DFT results

1. V2W2O11 [P-1], (10-1) surface: r²SCAN+rVV10 (remark: a learned potential puts a cut that couldn't be used 0.22 J/m² lower) surface semilocal EA 6.79 eV, surface ionisation energy I at the semilocal level 8.18 eV
2. monoclinic PbAs2O4 (lead metaarsenite) [P21/c], (011)-oriented surface: r2SCAN meta-GGA surface semilocal EA 2.35 eV, surface ionisation energy I at the semilocal level 5.66 eV
3. ilmenite-type MgSnO3 [R-3], (0001) surface: r2SCAN meta-GGA surface semilocal EA 2.69 eV, surface ionisation energy I at the semilocal level 6.22 eV